Within r2SCAN, Sr2IrIn2 [#12] is found to have a real permittivity ε′ at 633 nm of -0.61 and an imaginary part of the relative permittivity at 633 nm of 15.
ZrRhAu2 [#129] was studied in r2SCAN, where its real permittivity ε′ at 633 nm equals 9.2 and its imaginary part of the relative permittivity at 633 nm equals 18.
Sc2Au4ZnIn [R-3m] was studied in r2SCAN, where its real permittivity ε′ at 633 nm equals -7.8 and its imaginary part of the relative permittivity at 633 nm equals 10.
ScPt5Ga [#123] was studied in r2SCAN, where its real permittivity ε′ at 633 nm equals 9.6 and its imaginary part of the relative permittivity at 633 nm equals 33.
LaZn4 [I4/mmm] was studied in r2SCAN, where its real permittivity ε′ at 633 nm equals -5.4 and its imaginary part of the relative permittivity at 633 nm equals 17.
Within r2SCAN, ZrCoIrGa [#216] is found to have a real permittivity ε′ at 633 nm of 14 and an imaginary part of the relative permittivity at 633 nm of 12.
MnIr3 [#139] was studied in r2SCAN, where its real permittivity ε′ at 633 nm equals -3.0 and its imaginary part of the relative permittivity at 633 nm equals 43.
Within r2SCAN, Ba2Hg3Sn [Cm] is found to have a real permittivity ε′ at 633 nm of -1.7 and an imaginary part of the relative permittivity at 633 nm of 21.